Simulation summary

Formula  Symmetry  Method  Absorption of a small sphere in water (400 to 700 nm) [μm²/μm³]  Absorption of a small sphere in water (700 to 1350 nm) [μm²/μm³]
In3Ga  P4/mmm  r2SCAN meta-GGA  3.4  0.92
PdZnAl  I4mm  r2SCAN meta-GGA  18  5.2
Ba2CuAg  Pmc21  r2SCAN meta-GGA  33  6.9
Mo2FeCo3  P63/mmc  r2SCAN meta-GGA  8.9  3.2
CaLaAl  P63/mmc  r2SCAN meta-GGA  21  4.4
Pt₅Ge  C2/m  r2SCAN meta-GGA  15  3.3
LaBi₃  I4/mmm  r²SCAN+rVV10  17  3.5
La₃Au₄Zn₄  Immm  r2SCAN meta-GGA  29  4.6